First-principles data

Crystal; Symmetry; System; Method; Remark; Result
H3SBr; R3m; -3% uniaxial strain along [1-100]; r2SCAN+D3(BJ); doubtful: it relaxed to a cell whose proportions differ from the given one's by over 8%; frequency of the lowest Γ-point optical mode (negative values denote imaginary frequencies) 116.4 1/cm
Ta2NbSi; Ama2; +1% biaxial strain in the (010) plane, other dimensions held; DFT (PBEsol); -; frequency of the lowest Γ-point optical mode (negative values denote imaginary frequencies) -39.76 1/cm
CaCo2Si2; I4/mmm, tetragonal; biaxial ε∥ = -1.2%, (001) plane; DFT (r2SCAN); -; frequency of the lowest Γ-point optical mode (negative values denote imaginary frequencies) 220.8 1/cm
BaTiP2; R-3m, rhombohedral; -; hybrid DFT (HSE06); -; frequency of the lowest Γ-point optical mode (negative values denote imaginary frequencies) 109.7 1/cm
CdSnSSe; P-6m2, hexagonal; -; DFT (PBEsol); -; frequency of the lowest Γ-point optical mode (negative values denote imaginary frequencies) 34.08 1/cm
Cu2ZnBr4; P-42m; at 3 GPa; GFN1-xTB (tight binding); -; frequency of the lowest Γ-point optical mode (negative values denote imaginary frequencies) 50.30 1/cm
Ag2Al2STeSe2; C2, monoclinic; biaxial ε∥ = +1%, (001) plane; DFT (PBEsol); -; frequency of the lowest Γ-point optical mode (negative values denote imaginary frequencies) 27.87 1/cm
Be2Cd2STe3; P-4m2, tetragonal; -; DFT (r2SCAN); -; "frequency of the lowest Γ-point optical mode (negative values denote imaginary frequencies) 26.64 1/cm; average electronic part of the relative permittivity 7.077; zero-frequency electronic refractive index (directional average) 2.660"
In3Ga2P4Sb; Cm; -; MACE-MPA-0 (machine-learned potential); -; frequency of the lowest Γ-point optical mode (negative values denote imaginary frequencies) 58.98 1/cm
PdPt2Bi2; R-3m; +1% biaxial strain in the (0001) plane; SevenNet-0 (machine-learned potential); -; frequency of the lowest Γ-point optical mode (negative values denote imaginary frequencies) 58.07 1/cm
YHf2N3; P-3m1; -1% uniaxial strain along [0001]; hybrid DFT (HSE06); -; frequency of the lowest Γ-point optical mode (negative values denote imaginary frequencies) 105.1 1/cm
AuNCO; Cmcm, orthorhombic; keeping the AgNCO lattice; r2SCAN+D3(BJ); -; frequency of the lowest Γ-point optical mode (negative values denote imaginary frequencies) 48.93 1/cm
Ga3B2As4Sb; R3m, rhombohedral; -; PET-MAD-S 1.6 (machine-learned potential); -; frequency of the lowest Γ-point optical mode (negative values denote imaginary frequencies) 41.50 1/cm
Na2Ga2O2SSe; Pm; -; MACE-MPA-0 (machine-learned potential); -; frequency of the lowest Γ-point optical mode (negative values denote imaginary frequencies) 72.70 1/cm
Cd5S3SeTe; Imm2, orthorhombic; -; hybrid DFT (HSE06); -; frequency of the lowest Γ-point optical mode (negative values denote imaginary frequencies) 32.69 1/cm
In2Al3PAs4; I-4m2, tetragonal; sheared by +3.6% between the [001] and [100] axes; DFT (PBEsol); -; frequency of the lowest Γ-point optical mode (negative values denote imaginary frequencies) 46.50 1/cm
YZn2Ge; P4/mmm; +1.6% biaxial strain in the (001) plane; DFT (r2SCAN); -; frequency of the lowest Γ-point optical mode (negative values denote imaginary frequencies) 42.83 1/cm
Na2Li2BaP2; R-3m, rhombohedral; -; hybrid DFT (HSE06); -; frequency of the lowest Γ-point optical mode (negative values denote imaginary frequencies) 82.47 1/cm
TiSi4C5; I-4, tetragonal; ε_biax = +3.6% in the (001) plane, all other strains zero; DFT (r2SCAN); -; "frequency of the lowest Γ-point optical mode (negative values denote imaginary frequencies) 289.8 1/cm; average electronic part of the relative permittivity 9.003; zero-frequency electronic refractive index (directional average) 3.001; birefringence (ne − no) -0.036"
Cu2In; C2/c, monoclinic; biaxial ε∥ = +1.2%, (010) plane; CHGNet 0.3.0 (machine-learned potential); -; frequency of the lowest Γ-point optical mode (negative values denote imaginary frequencies) 10.60 1/cm
Sr4SbPBr2; I-4m2; at 1 GPa; DFT (PBEsol); -; frequency of the lowest Γ-point optical mode (negative values denote imaginary frequencies) 46.46 1/cm
Pb2MgSnTe4; R3m, rhombohedral; biaxial ε∥ = +1%, (11-20) plane; hybrid DFT (HSE06); -; frequency of the lowest Γ-point optical mode (negative values denote imaginary frequencies) 34.64 1/cm
1T-PtS2; P-3m1; -1.5% biaxial strain in the (10-10) plane; rVV10; -; frequency of the lowest Γ-point optical mode (negative values denote imaginary frequencies) 274.6 1/cm
AgSn2; I4/mcm, tetragonal; -; DFT (r2SCAN); -; frequency of the lowest Γ-point optical mode (negative values denote imaginary frequencies) 14.20 1/cm
ZrCr2Mn; F-43m, cubic; -; DFT (PBEsol); -; frequency of the lowest Γ-point optical mode (negative values denote imaginary frequencies) 241.5 1/cm
Mo4Pt5Pd; P4/mmm, tetragonal; -; DFT (PBEsol); -; frequency of the lowest Γ-point optical mode (negative values denote imaginary frequencies) 45.08 1/cm
CaCuIn5; P4/mmm, tetragonal; -; DFT (PBEsol); -; "frequency of the lowest Γ-point optical mode (negative values denote imaginary frequencies) 56.80 1/cm; 300 K lattice-scattering resistivity in the basal plane 14.75 micro-ohm cm; ρc (phonon-limited, 300 K) 18.69 micro-ohm cm; λep 0.591; electronic MFP λe (T = 300 K) 7.683 nm"
Al3PAs2; Imm2, orthorhombic; biaxial ε∥ = -3%, (001) plane; DFT (r2SCAN); -; "frequency of the lowest Γ-point optical mode (negative values denote imaginary frequencies) 97.98 1/cm; mean phonon thermal conductivity κph at a temperature of 300 K 58.29 W/(m K); average lattice thermal conductivity of the isotopically pure crystal at 300 K 58.29 W/(m K)"